Compound, Space group, Functional, Ratio of the lowest phonon gap's upper edge to its lower (1 if there is no gap) by r2SCAN, Zero-point energy by r2SCAN [meV per atom], Vibrational entropy at 298 K by r2SCAN [J/(mol K)]
Ba9Sc2Si6O24, "R-3, #148", "r²SCAN, harmonic", 1.12, 69.6, 931
MgGa6Al5Nb3O24, "Cm, #8", "r²SCAN, harmonic", 1, 78.5, 593
V2P, Pnnm, "r²SCAN, harmonic", 1.05, 53.2, 61.8
ZnSiAsP, "I2_12_12_1, #24", "r²SCAN, harmonic", 1.15, 46.6, 104.4